Task: estimate the DFT (r2SCAN) result for In2Nb4O11 [R-3c].
Answer: cell volume V (hexagonal axes, 102 atoms) 1291 Å³

Q: What does DFT (r2SCAN) give for Ca₂NiCu₃Sb₄ [P-4m2, no. 115]?
A: The cell volume V is 211.0 Å³, the number of formula units Z is 1 and the volume per atom is 21.10 Å³.

Q: What does DFT-PBEsol give for LiNiAl5 [P4/mmm]?
A: The cell volume V (7 atoms) is 107.3 Å³ and the volume per atom is 15.33 Å³.

Task: estimate the MACE-MPA-0 (machine-learned potential) result for wurtzite AlSb [P6₃mc, no. 186].
Answer: cell volume V 119.8 Å³, number of formula units Z 2 and volume per atom 29.94 Å³

Q: What does PET-OMat-S (machine-learned potential) give for PdIr₇Si₄ [I-42m, no. 121]?
A: The cell volume V is 362.7 Å³ and the number of atoms in the cell is 24.

Task: estimate the DFT (r2SCAN) result for BiSb₂Te₃ [P-3m1, no. 164].
Answer: cell volume V (Z = 2) 412.7 Å³

Q: What does DFT-PBEsol give for Cd3ZnS4 [P-43m]?
A: The cell volume V is 186.3 Å³ and the number of formula units Z is 1.

Q: What does DFT (r2SCAN) give for Ni₂GaSnAl [P2₁/m, no. 11]?
A: The cell volume V is 149.3 Å³ and the number of formula units Z is 2.

Task: estimate the DFT (r2SCAN) result for SrLu₂O₄ [Pnma, no. 62].
Answer: cell volume V 389.5 Å³ and number of atoms in the cell 28

Task: estimate the DFT (r2SCAN) result for KCr₂Si₂O₈ [Cm, no. 8].
Answer: cell volume V (Z = 2) 256.6 Å³ and volume per atom 9.870 Å³

Q: What does DFT-PBE give for wurtzite AlN [P63mc]?
A: The cell volume V (4 atoms) is 42.52 Å³ and the volume per atom is 10.63 Å³.

Task: estimate the SCAN+rVV10 result for S [P4₂/mnm, no. 136].
Answer: cell volume V 91.65 Å³ and number of atoms in the cell 4